| formula | space group | case | theory | remark | electron-phonon coupling constant λ | 300 K electron mean free path [nm] |
|---|---|---|---|---|---|---|
| CNRu2Ti2 | No. 6 | - | r²SCAN | doubtful | 0.761 | 1.462 |
| IrTi | No. 65 | - | PBEsol | - | 0.511 | 4.839 |
| Pd2Sc2Zn | No. 71 | using the Sc2Ni2Zn cell parameters | PBEsol | - | 0.363 | 5.761 |
| ordered Hf0.5Zr0.5Mo2 | No. 216 | - | r²SCAN | - | 0.286 | 10.40 |